{"compound": "Cs2K4Fe2O5", "space_group": "C2/m", "method": "r²SCAN+U", "energy offset ΔE to the next same-spin valence band [eV]": 0.00}
{"compound": "CaInSn", "space_group": "P6_3/mmc", "method": "PBEsol", "formation energy from the elements [eV per atom]": -0.48}
{"compound": "amorphous Al65Zr24Si11 oxide", "method": "r²SCAN+rVV10", "remark": "a learned potential made the glass", "electronic contribution to the dielectric constant": 3.19, "static dielectric constant (electronic + ionic)": 11.5}
{"compound": "amorphous HfO2 with a Sr3Pt metal gate", "method": "r2SCAN", "remark": "a learned potential made the glass", "work function of the separated electrode [eV]": 2.60}
{"compound": "Ni2IrPt3", "space_group": "Cmmm", "method": "r2SCAN", "DOS at the Fermi level (SOC included) [per eV per atom]": 1.15, "E_coh (SOC) [eV per atom]": 5.19}
{"compound": "Li2SrTiS4", "space_group": "I-42m", "method": "r²SCAN with the gap of HSE06, with independent particles", "film extinction coefficient at 532 nm": 0.00, "n (film, λ = 532 nm)": 2.45}
{"compound": "Ga3Al11", "space_group": "Immm", "method": "r2SCAN", "wavelength of the dip in reflectivity [nm]": 650, "dip reflectivity R_dip [%]": 84}
{"compound": "Pa-3 PdAs2(100) on I-42m Cu2WS4(001)", "method": "r²SCAN+rVV10", "shortest distance across the interface [angstrom]": 2.72, "dipole-induced potential shift at the interface [eV]": 0.24}
{"compound": "K3CdH5", "space_group": "I4/mcm", "method": "MACE-MPA-0 (machine-learned potential)", "lowest optical phonon frequency at Γ (imaginary shown as negative) [1/cm]": 49.61}
{"compound": "NbRu (101)/Te (10-10) interface", "method": "r²SCAN+rVV10", "remark": "this method failed a lab check: work of separation", "W_sep [J m⁻²]": 2.75}
{"compound": "K3AuSe13", "space_group": "P2/c", "method": "r²SCAN+rVV10 shifted to the HSE06 gap", "RI (long-wavelength limit)": 2.83, "ε_∞": 8.00, "index of refraction at 589 nm": 3.32, "Δn(λ → ∞)": 0.713, "birefringence at 589 nm": 0.845, "direct absorption onset at α = 1 μm⁻¹ [eV]": 1.51}
{"compound": "Al2SbAs", "space_group": "P-4m2", "method": "HSEsol", "volume [Å³ per atom]": 25.5}